DFT results

compound; symmetry; theory; remark; result
Sc3UN4; I4/mmm; r²SCAN; -; magnetic moment per formula unit 0.00 μB
Ge4V2O13; No. 5; r2SCAN+U; -; magnetic moment 0.00 μB per formula unit
YNi3CuAl; P2/m; r²SCAN; -; total spin moment 0.00 μB per formula unit
RaLiCl3; No. 127; r²SCAN; -; total spin moment per formula unit 0.00 μB
Al2Ca3O6; No. 1; r²SCAN; -; magnetic moment 0.00 μB/formula unit
Ti2CsSbO6; No. 146; r²SCAN; -; net magnetic moment 0.00 μB/formula unit
Sn2ZrSc3; No. 115; r²SCAN; -; total magnetic moment 0.00 μB per formula unit
Al2PtCo; No. 225; optB88-vdW; other calculations of this phase find no net moment; magnetic moment 1.04 μB per formula unit
In3Au2; No. 194; r²SCAN; -; total spin moment 0.00 μB per formula unit
AlAu4Ti3; No. 139; HSE06; doubtful: the cells may be in different spin or electronic states, so their differences needn't come from the stated change; net moment 2.01 μB per formula unit
La12Ba; No. 147; r2SCAN+rVV10; -; total spin moment 0.15 μB/formula unit
EuZnTe2; R-3m; GGA-PBE; another spin order may be lower; magnetic moment per formula unit 6.93 μB
Cu3BS3; No. 173; HSE06; -; net magnetic moment 0.00 μB/formula unit
RuNiF6; No. 148; r2SCAN+U; -; total spin moment 0.00 μB/formula unit
TlSbO3; No. 148; rev-vdW-DF2; -; total magnetic moment 0.00 μB per formula unit
Zn2Ni4Si; No. 123; r²SCAN; -; magnetic moment 0.00 μB per formula unit